compound  symmetry  system  method  remark  result
TaNb3Co6Cu2  Cm  neutral Ta-on-Nb antisite (next to 10 Co, 2 Cu, 3 Nb and 1 Ta), 36-atom cell  HSE  -  near-Fermi-level density of states (DOS, window half-width ≈ 0.4 eV) 0.667 states/eV per atom
caesium hexafluoroantimonate  R-3  -  r2SCAN shifted to the HSE06 gap  -  photon energy hν at the 1 per micron onset of direct absorption 8.20 eV; calculated excess of the optical onset over the energy gap 0.35 eV; photon energy hν at the 10 per micron onset of direct absorption 8.52 eV; direct absorption coefficient at 589 nm 0.00 per μm; ideal solar cell efficiency for a 0.5 μm thick absorber with direct absorption only 0.0 %
LiMoO2(PO4)  P21/c  -  r²SCAN  -  energy above the convex hull 0.0 meV atom⁻¹; cohesive energy E$_{c}$ 5.37 eV per atom; ρ$_{calc}$ 3.40 g cm⁻³
zinc diarsenide  I4$_{1}$22  -  r²SCAN  -  high-frequency relative permittivity 14.3; ionic dielectric constant 5.63; refractive index n 3.78; Δn 0.173; normal-incidence reflectance below the band gap 0.338; electronic contribution to the polarizability 12.5 Å³ per formula unit
Ca$_{2}$PtIn  Amm2  -  r²SCAN  -  N(E$_{F}$) with SOC 0.53 per eV per atom
EuBi$_{2}$O$_{4}$Br  P4/mmm  -  r²SCAN  without LO-TO splitting  top zone-centre optical mode 523 cm-1
Pt$_{2}$NiCoAl$_{6}$  P3m1  -  optB88-vdW  doubtful: it includes the strain energy of another functional's geometry  ΔH$_{f}$ -0.78 eV per atom
AgVO3·H2O  Pnma  Mo on V's site  r2SCAN+rVV10 with HSE06 band edges  -  unpaired-electron count n$_{unp}$ at a net charge of +1 0.00; unpaired-electron count n$_{unp}$ at a net charge of 0 1
Be$_{2}$HgZn$_{2}$Se$_{5}$  R3m  ε = +1.5% along [11-20], all other strain components zero  PET-OMat-S (machine-learned potential)  -  strain energy 1.405 meV atom⁻¹; applied uniaxial stress (σ > 0 for tension) 1.331 GPa
1T-vanadium(IV) selenide  P-3m1  under biaxial strain of -1.6% in the (0001) plane  HSE06+D3(BJ)  -  calculated bandgap energy 0.00 eV
Tl$_{2}$YGaBr$_{6}$  R3  -  r2SCAN+rVV10 shifted to the HSE06 gap  -  long-wavelength index of refraction 2.05; high-frequency relative permittivity 4.22; refractive index at 589 nm 2.14; long-wavelength refractive-index anisotropy 0.070; Δn(589 nm) 0.080; constringence 17
YbMg$_{2}$Sb$_{2}$  P-3m1  -  r2SCAN+rVV10  -  mean Bader charge on ytterbium atoms 1.40 e; mean Bader charge on magnesium atoms 1.56 e; mean Bader charge on antimony atoms -2.26 e
thallium silver manganese bromide Tl2AgMnBr6  C2/m  -  r2SCAN+U+rVV10  -  N(E$_{F}$) with SOC 0.14 per eV per atom
La$_{5}$In$_{2}$Bi$_{2}$  Cmce  -  r2SCAN+rVV10  -  NN In–In separation 2.98 angstrom; distance between the nearest lanthanum and bismuth atoms 3.36 angstrom
UOCl4  I4/m  -  r2SCAN+rVV10  -  energy above the convex hull 25 meV atom⁻¹; cohesive energy E$_{c}$ 4.46 eV per atom; ρ$_{calc}$ 4.17 g cm⁻³; E$_{form}$ (SOC) -2.149 eV per atom
Cd2GeP4  Pnma  -  r²SCAN  -  C$_{44}$ 26.8 GPa; C$_{55}$ 28.9 GPa; C$_{66}$ 21.7 GPa